Simulation summary

compound & space group & method & remark & result \\
\hline
monoclinic Hg$_3$(SCN)$_2$ & C2/m & derived from perturbation theory for the dielectric response (r²SCAN) & - & in-plane birefringence 1.190 \\
rhombohedral NaTlO$_2$ & R$\bar{3}$m & AFQMC on cohesion (with the RPA's size correction) & - & AFQMC atomization energy per atom 3.47 eV per atom; ratio of the correlation contribution to the total cohesive energy 57 % \\
tetragonal W$_2$Mo & I4/mmm & EAM (force field) & - & frequency of the lowest Γ-point optical mode (negative values denote imaginary frequencies) 152.3 cm⁻¹ \\
triclinic AgSb$_2$F$_{12}$ & P$\bar{1}$ & r²SCAN+rVV10 & the magnetic order is undecided & maximum local magnetic moment 0.62 μ_B; saturation magnetic polarisation J$_s$ 0.00 T; min(E$_{non}$-FM) − E$_{FM}$ 0.0 meV per magnetic atom \\